r2SCAN+U gives WO2F (Pc) a hole effective mass at 2 degrees from the crystallographic a direction of 1.3 m_0, an effective hole mass parallel to b of 1.4 m_0 and a hole effective mass at 2° from the normal to the ab plane of 6.9 m_0.